* CrSr3N4 (Pbca, No. 61): r2SCAN with spin–orbit coupling valence-band spin splitting 0.00 meV, coefficient α of the SOC-induced valence-band spin splitting 0.00 eV Å, spin-orbit-induced spin splitting in the conduction band 0.00 meV, conduction-band spin-splitting constant α 0.00 eV Å
* Nd2Co3Ga9 (Cmcm): DFT (r2SCAN) Nd 5d PDOS at EF (states/eV/Nd atom) 0.54, Co 3d PDOS at EF (states/eV/Co atom) 0.84, Ga 4s PDOS at EF (states/eV/Ga atom) 0.022, Ga 4p PDOS at EF (states/eV/Ga atom) 0.18
* strontium metaborate (SrB2O4) (Pbcn, No. 60), at 300 K: DFT (r2SCAN) size of cubic forces relative to harmonic forces in per cent for classical thermal motion 13
* NaGa(CO3)2 (R-3): DFT (r2SCAN) energy above hull (E_hull) 0.0 meV/atom, atomization energy per atom 5.39 eV per atom, theoretical density 3.51 g/cm^3
* CrAuSe2 (R-3m, No. 166): DFT (r2SCAN) energy above hull (E_hull) 0.0 meV/atom, atomization energy per atom 3.55 eV per atom, theoretical density 7.51 g/cm^3, formation enthalpy with spin-orbit coupling -0.547 eV per atom
* SrSbAsO6 (P312, No. 149), at 600 K: DFT (r2SCAN) phonon frequency at 50% of cumulative κ_lat (grain size 100 nm) 86 1/cm, phonon frequency at 90% of cumulative κ_lat (grain size 100 nm) 298 1/cm
* magnesium monosulfide (MgS) (R3m, No. 160), holes: HSE06 with spin–orbit coupling Seebeck coefficient (1e+18 cm⁻³ doping, 300 K) 586 μV K⁻¹, Seebeck coefficient (1e+19 cm⁻³ doping, 300 K) 390 μV K⁻¹, Seebeck coefficient (1e+20 cm⁻³ doping, 300 K) 214 μV K⁻¹, Seebeck coefficient (1e+21 cm⁻³ doping, 300 K) 103 μV K⁻¹
* AlFe2O4 (P4122, No. 91): r2SCAN+U average electron effective mass 9.40 m₀
* C12H30IN6NaO6 (R-3, No. 148): r2SCAN+rVV10 main component Vzz of the EFG tensor at I -2.92 ×10²¹ V/m², EFG asymmetry parameter η at the I site 0.00, magnitude of e²qQ/h at the I site 48.6 MHz, highest I NQR frequency 14.6 MHz
* Be3ZnSe4 (R3m, No. 160): DFT (r2SCAN) r2SCAN-BTE phonon thermal conductivity at 300 K, maximised over all directions 31.80 W m-1 K-1
* KScH2As2O8 (C2/c), electrons: r2SCAN with spin–orbit coupling Seebeck coefficient (1e+18 cm⁻³ doping, 900 K) -571 μV K⁻¹, Seebeck coefficient (1e+19 cm⁻³ doping, 900 K) -374 μV K⁻¹, Seebeck coefficient (1e+20 cm⁻³ doping, 900 K) -187 μV K⁻¹, Seebeck coefficient (1e+21 cm⁻³ doping, 900 K) -56 μV K⁻¹
* Al4PAsSb2 (P-4m2): PET-OMat-S (machine-learned potential) lowest optical phonon frequency at Γ (imaginary shown as negative) 59.39 1/cm
* Al5Ga (P-3m1, No. 164), neutral Ga-site vacancy, 24-atom cell: DFT (r2SCAN) average DOS within approximately ±0.4 eV of the Fermi level 0.368 states/eV per atom
* V2Dy5O12 (P-1, No. 2): r2SCAN+U density of states effective mass for electrons 25 m₀, CB effective density of states at 300 K 3.1e+21 per cm³, E(next same-spin CB) − E(lowest CB) 0.31 eV, effective hole mass 9.2 m₀, valence-band density-of-states effective mass 11 m₀, effective density of states in the valence band at 300 K 9.7e+20 per cm³
* Ga4Al4N7As (Cm): r2SCAN+SOC average DOS within approximately ±0.4 eV of the Fermi level 0.032 states/eV per atom
* ZnEu2Si2O7 (P-421m, No. 113): DFT (r2SCAN) Eu 5d PDOS at EF (states/eV/Eu atom) 0.001, Eu 4f PDOS at EF (states/eV/Eu atom) 0.30, Zn 3d PDOS at EF (states/eV/Zn atom) 0.00, Si 3p PDOS at EF (states/eV/Si atom) 0.00, O 2p PDOS at EF (states/eV/O atom) 0.001
* Mg3Sb2 (Fdd2): r2SCAN+rVV10 main component Vzz of the EFG tensor at Sb 7.16 ×10²¹ V/m², EFG asymmetry parameter η at the Sb site 0.38, magnitude of e²qQ/h at the Sb site 94.1 MHz, highest Sb NQR frequency 27.5 MHz
* KHI2 (I4/mcm), -1.5% biaxial strain in the (001) plane: DFT (PBEsol) lowest optical phonon frequency at Γ (imaginary shown as negative) 25.32 1/cm, direction-averaged optical dielectric constant 3.718, orientationally averaged refractive index in the long-wavelength limit 1.928, birefringence n∥ − n⊥ relative to the optic axis -0.322
* BaCdAsF (P4/nmm), holes: r2SCAN with spin–orbit coupling maximum S²σ/τ at 300 K 8.8 ×10¹⁰ W/(m K² s), maximum S²σ/τ at 600 K 26 ×10¹⁰ W/(m K² s), maximum S²σ/τ at 900 K 42 ×10¹⁰ W/(m K² s)
* LiZr2Mg2 (I4/mmm, No. 139): DFT (PBEsol) lowest optical phonon frequency at Γ (imaginary shown as negative) 79.72 1/cm
* antimony orthophosphate (SbPO4) (P21/m, No. 11), (001) slab, top layer Sb, then 2 O: r2SCAN+rVV10 surface formation energy 0.29 J m⁻²
* SnMg2GeP4 (I-4, No. 82), Sb on the Sn site: DD-RSH-CAM E(0/+1) - E_VBM 1.85 eV, E_CBM - E(0/+1) 0.56 eV, E(−1/0) - E_VBM 2.10 eV, E_CBM - E(−1/0) 0.31 eV
* Ni3As2 (P-6m2): r2SCAN+rVV10 formation energy per atom -0.15 eV per atom
* NaI·2H2O (P-1, No. 2): r2SCAN+rVV10 energy above hull (E_hull) 0.0 meV/atom, atomization energy per atom 3.38 eV per atom, theoretical density 2.61 g/cm^3, formation enthalpy with spin-orbit coupling -1.171 eV per atom; vs experiment: density 2.448 g/cm³ (given as specific gravity), formation enthalpy -883.2 kJ/mol for NaI(H2O)2 (298 K)